Calculated properties

## tetragonal CuGe$_2$P$_2$ (space group I4$_1$/amd, tetragonal)
r2SCAN results
magnetization M: 0.00 μB/atom

## FeAsSe (space group P21/c)
r2SCAN results
magnetization M: 0.00 μB/atom

## tetragonal Ir$_2$BaP$_2$ (space group I4/mmm, tetragonal)
PBE results
magnetization M: 0.00 μB/atom

## K2HgF2 (space group P4/nmm)
r2SCAN results
magnetization M: 0.00 μB/atom

## orthorhombic NbNiTe$_2$ (space group Pmna, orthorhombic)
r²SCAN+rVV10 results
magnetization M: 0.00 μB/atom

## hexagonal OsMn$_3$Th$_2$ (space group P6$_3$/mmc, hexagonal)
r2SCAN results
magnetization M: 0.00 μB/atom

## Nd4As3H3 (space group I-43d)
r²SCAN+rVV10 results
remark: 4f moments left out
magnetization M: 0.00 μB/atom

## TlSmO2 (space group R-3m)
r²SCAN+rVV10 results
remark: 4f moments left out
magnetization M: 0.00 μB/atom

## monoclinic Mn$_7$Ni$_4$CdF$_{24}$ (space group P2, monoclinic)
r²SCAN+U results
magnetization M: 0.00 μB/atom

## cubic ordered LiI$_{0.5}$Cl$_{0.5}$ (space group Fd-3m, cubic)
r²SCAN+rVV10 results
magnetization M: 0.00 μB/atom

## hexagonal InAgBa (space group P-6m2, hexagonal)
r2SCAN results
magnetization M: 0.00 μB/atom

## calcium metaborate(I)
HSE06 results
magnetization M: 0.00 μB/atom

## monoclinic ThAl$_2$CaO$_6$ (space group P2$_1$/m, monoclinic)
r2SCAN results
magnetization M: 0.00 μB/atom

## tetragonal Sc$_4$YN$_5$ (space group I4/mmm, tetragonal)
r2SCAN results
magnetization M: 0.00 μB/atom

## cubic Re$_2$HfSi (space group Fm-3m, cubic)
r2SCAN results
magnetization M: 0.00 μB/atom

## K3NbAs2 (space group Ibam)
r2SCAN results
magnetization M: 0.00 μB/atom

## triclinic U$_3$CaO$_{10}$ (space group P1, triclinic)
r2SCAN results
magnetization M: 0.00 μB/atom

## tetragonal OsRuLaGe$_2$ (space group I-4m2, tetragonal)
r²SCAN+rVV10 results
magnetization M: 0.00 μB/atom

## Cu3NbS4 (space group I-42m)
r²SCAN+rVV10 results
magnetization M: 0.00 μB/atom

## ZrIrSn (space group F-43m)
r2SCAN results
magnetization M: 0.00 μB/atom

## monoclinic ordered Cd$_{0.75}$Zn$_{0.25}$Te$_{0.5}$Se$_{0.5}$ (space group C2, monoclinic)
r2SCAN results
magnetization M: 0.00 μB/atom

## hexagonal IrMgLa (space group P-62m, hexagonal)
r2SCAN results
magnetization M: 0.00 μB/atom

## orthorhombic HgCu$_3$TeI$_3$ (space group C222$_1$, orthorhombic)
r²SCAN+rVV10 results
magnetization M: 0.00 μB/atom

## rhombohedral MnTlCs$_2$Cl$_6$ (space group R-3m, rhombohedral)
r²SCAN+U results
magnetization M: 0.00 μB/atom